Computed values

According to r2SCAN+U, AlTi2VO6 (space group P1) has an isochoric heat capacity (50 K) of 10 J/(mol K), an isochoric heat capacity (100 K) of 51 J/(mol K), an isochoric heat capacity (200 K) of 136 J/(mol K), an isochoric heat capacity (298 K) of 183 J/(mol K), an isochoric heat capacity (600 K) of 229 J/(mol K) and an isochoric heat capacity (1000 K) of 242 J/(mol K).
According to r²SCAN, tetragonal La2Pt2O5 (space group P42/m) has an isochoric heat capacity (50 K) of 40.5 J/(mol K), an isochoric heat capacity (100 K) of 87.3 J/(mol K), an isochoric heat capacity (200 K) of 150.3 J/(mol K), an isochoric heat capacity (298 K) of 181.8 J/(mol K), an isochoric heat capacity (600 K) of 212.4 J/(mol K) and an isochoric heat capacity (1000 K) of 219.6 J/(mol K).
According to r²SCAN, orthorhombic Y3RuO7 (space group Amm2) has an isochoric heat capacity (50 K) of 32 J/(mol K), an isochoric heat capacity (100 K) of 89 J/(mol K), an isochoric heat capacity (200 K) of 174 J/(mol K), an isochoric heat capacity (298 K) of 216 J/(mol K), an isochoric heat capacity (600 K) of 256 J/(mol K) and an isochoric heat capacity (1000 K) of 267 J/(mol K).
According to r2SCAN+U, rhombohedral Sr4Ca3MnO8 (space group R-3m) has an isochoric heat capacity (50 K) of 62 J/(mol K), an isochoric heat capacity (100 K) of 173 J/(mol K), an isochoric heat capacity (200 K) of 302 J/(mol K), an isochoric heat capacity (298 K) of 349 J/(mol K), an isochoric heat capacity (600 K) of 386 J/(mol K) and an isochoric heat capacity (1000 K) of 394 J/(mol K).
According to r²SCAN, monoclinic Mg2Rh3O8 (space group C2/m) has an isochoric heat capacity (50 K) of 23 J/(mol K), an isochoric heat capacity (100 K) of 78 J/(mol K), an isochoric heat capacity (200 K) of 183 J/(mol K), an isochoric heat capacity (298 K) of 242 J/(mol K), an isochoric heat capacity (600 K) of 299 J/(mol K) and an isochoric heat capacity (1000 K) of 315 J/(mol K).
According to r²SCAN, cubic Rb2B12H12 (space group Fm-3) has an isochoric heat capacity (50 K) of 65 J/(mol K), an isochoric heat capacity (100 K) of 91 J/(mol K), an isochoric heat capacity (200 K) of 151 J/(mol K), an isochoric heat capacity (298 K) of 247 J/(mol K), an isochoric heat capacity (600 K) of 434 J/(mol K) and an isochoric heat capacity (1000 K) of 536 J/(mol K).
According to r²SCAN, hR6-CaSi2 has an isochoric heat capacity (50 K) of 10.5 J/(mol K), an isochoric heat capacity (100 K) of 33.3 J/(mol K), an isochoric heat capacity (200 K) of 57.0 J/(mol K), an isochoric heat capacity (298 K) of 65.7 J/(mol K), an isochoric heat capacity (600 K) of 72.3 J/(mol K) and an isochoric heat capacity (1000 K) of 73.8 J/(mol K).
At the r2SCAN+U level, Nd2NiMnO6 double perovskite shows an isochoric heat capacity (50 K) of 28 J/(mol K), an isochoric heat capacity (100 K) of 77 J/(mol K), an isochoric heat capacity (200 K) of 156 J/(mol K), an isochoric heat capacity (298 K) of 196 J/(mol K), an isochoric heat capacity (600 K) of 233 J/(mol K) and an isochoric heat capacity (1000 K) of 243 J/(mol K).
At the r²SCAN level, ScRhSi2 (space group Pnma) shows an isochoric heat capacity (50 K) of 11.6 J/(mol K), an isochoric heat capacity (100 K) of 41.6 J/(mol K), an isochoric heat capacity (200 K) of 75.6 J/(mol K), an isochoric heat capacity (298 K) of 87.6 J/(mol K), an isochoric heat capacity (600 K) of 96.4 J/(mol K) and an isochoric heat capacity (1000 K) of 98.4 J/(mol K).
At the r²SCAN level, clinoenstatite-type MgGeO3 shows an isochoric heat capacity (50 K) of 7.0 J/(mol K), an isochoric heat capacity (100 K) of 29.0 J/(mol K), an isochoric heat capacity (200 K) of 67.0 J/(mol K), an isochoric heat capacity (298 K) of 88.5 J/(mol K), an isochoric heat capacity (600 K) of 113.0 J/(mol K) and an isochoric heat capacity (1000 K) of 120.0 J/(mol K).
At the r²SCAN level, ZnPtTeO6 (space group P42nm) shows an isochoric heat capacity (50 K) of 19.8 J/(mol K), an isochoric heat capacity (100 K) of 63.9 J/(mol K), an isochoric heat capacity (200 K) of 126.9 J/(mol K), an isochoric heat capacity (298 K) of 164.7 J/(mol K), an isochoric heat capacity (600 K) of 205.2 J/(mol K) and an isochoric heat capacity (1000 K) of 216.9 J/(mol K).
According to r2SCAN+rVV10, monoclinic Sr4AsPBr2 (space group P2/m) has an isochoric heat capacity (50 K) of 91.2 J/(mol K), an isochoric heat capacity (100 K) of 153.6 J/(mol K), an isochoric heat capacity (200 K) of 185.6 J/(mol K), an isochoric heat capacity (298 K) of 192.8 J/(mol K), an isochoric heat capacity (600 K) of 197.6 J/(mol K) and an isochoric heat capacity (1000 K) of 199.2 J/(mol K).
At the r²SCAN level, MnInHfS3 (space group Cmcm) shows an isochoric heat capacity (50 K) of 52.2 J/(mol K), an isochoric heat capacity (100 K) of 91.8 J/(mol K), an isochoric heat capacity (200 K) of 127.8 J/(mol K), an isochoric heat capacity (298 K) of 138.6 J/(mol K), an isochoric heat capacity (600 K) of 147.0 J/(mol K) and an isochoric heat capacity (1000 K) of 148.8 J/(mol K).
According to r2SCAN+rVV10, monoclinic Mg2P2Se6 (space group C2/m) has an isochoric heat capacity (50 K) of 71 J/(mol K), an isochoric heat capacity (100 K) of 143 J/(mol K), an isochoric heat capacity (200 K) of 203 J/(mol K), an isochoric heat capacity (298 K) of 225 J/(mol K), an isochoric heat capacity (600 K) of 243 J/(mol K) and an isochoric heat capacity (1000 K) of 247 J/(mol K).
According to r²SCAN, orthorhombic BaSbO(BO3) (space group Pnma) has an isochoric heat capacity (50 K) of 35.0 J/(mol K), an isochoric heat capacity (100 K) of 69.3 J/(mol K), an isochoric heat capacity (200 K) of 105.0 J/(mol K), an isochoric heat capacity (298 K) of 125.3 J/(mol K), an isochoric heat capacity (600 K) of 154.7 J/(mol K) and an isochoric heat capacity (1000 K) of 165.9 J/(mol K).
At the r2SCAN+rVV10 level, monoclinic CuMgInTe3 (space group Cm) shows an isochoric heat capacity (50 K) of 65.4 J/(mol K), an isochoric heat capacity (100 K) of 109.8 J/(mol K), an isochoric heat capacity (200 K) of 136.8 J/(mol K), an isochoric heat capacity (298 K) of 143.4 J/(mol K), an isochoric heat capacity (600 K) of 148.2 J/(mol K) and an isochoric heat capacity (1000 K) of 148.8 J/(mol K).
At the r²SCAN level, EuPS3 (space group P21/c) shows an isochoric heat capacity (50 K) of 34.0 J/(mol K), an isochoric heat capacity (100 K) of 65.5 J/(mol K), an isochoric heat capacity (200 K) of 95.0 J/(mol K), an isochoric heat capacity (298 K) of 108.0 J/(mol K), an isochoric heat capacity (600 K) of 119.5 J/(mol K) and an isochoric heat capacity (1000 K) of 123.0 J/(mol K).
According to r2SCAN+rVV10, rhombohedral Ba3LaScS6 (space group R-3c) has an isochoric heat capacity (50 K) of 84 J/(mol K), an isochoric heat capacity (100 K) of 173 J/(mol K), an isochoric heat capacity (200 K) of 239 J/(mol K), an isochoric heat capacity (298 K) of 257 J/(mol K), an isochoric heat capacity (600 K) of 270 J/(mol K) and an isochoric heat capacity (1000 K) of 273 J/(mol K).
At the r2SCAN+rVV10 level, monoclinic FeTaTe3 (space group P21/m) shows an isochoric heat capacity (50 K) of 50.5 J/(mol K), an isochoric heat capacity (100 K) of 91.5 J/(mol K), an isochoric heat capacity (200 K) of 114.5 J/(mol K), an isochoric heat capacity (298 K) of 120.0 J/(mol K), an isochoric heat capacity (600 K) of 123.5 J/(mol K) and an isochoric heat capacity (1000 K) of 124.5 J/(mol K).
At the r²SCAN level, rhombohedral Y3IrO6 (space group R-3) shows an isochoric heat capacity (50 K) of 29 J/(mol K), an isochoric heat capacity (100 K) of 82 J/(mol K), an isochoric heat capacity (200 K) of 159 J/(mol K), an isochoric heat capacity (298 K) of 198 J/(mol K), an isochoric heat capacity (600 K) of 234 J/(mol K) and an isochoric heat capacity (1000 K) of 244 J/(mol K).
At the r²SCAN level, monoclinic HgMoO4 (space group C2/c) shows an isochoric heat capacity (50 K) of 31.2 J/(mol K), an isochoric heat capacity (100 K) of 60.6 J/(mol K), an isochoric heat capacity (200 K) of 94.8 J/(mol K), an isochoric heat capacity (298 K) of 114.0 J/(mol K), an isochoric heat capacity (600 K) of 137.4 J/(mol K) and an isochoric heat capacity (1000 K) of 144.6 J/(mol K).
At the r²SCAN level, YWN3 (space group Pm) shows an isochoric heat capacity (50 K) of 14.5 J/(mol K), an isochoric heat capacity (100 K) of 38.5 J/(mol K), an isochoric heat capacity (200 K) of 71.5 J/(mol K), an isochoric heat capacity (298 K) of 91.0 J/(mol K), an isochoric heat capacity (600 K) of 113.0 J/(mol K) and an isochoric heat capacity (1000 K) of 120.0 J/(mol K).
According to r²SCAN, orthorhombic EuSn (space group Cmcm) has an isochoric heat capacity (50 K) of 30.0 J/(mol K), an isochoric heat capacity (100 K) of 43.2 J/(mol K), an isochoric heat capacity (200 K) of 48.0 J/(mol K), an isochoric heat capacity (298 K) of 49.0 J/(mol K), an isochoric heat capacity (600 K) of 49.6 J/(mol K) and an isochoric heat capacity (1000 K) of 49.8 J/(mol K).
According to r²SCAN, SrNb4O6 (space group P4/mmm) has an isochoric heat capacity (50 K) of 37 J/(mol K), an isochoric heat capacity (100 K) of 99 J/(mol K), an isochoric heat capacity (200 K) of 182 J/(mol K), an isochoric heat capacity (298 K) of 221 J/(mol K), an isochoric heat capacity (600 K) of 258 J/(mol K) and an isochoric heat capacity (1000 K) of 268 J/(mol K).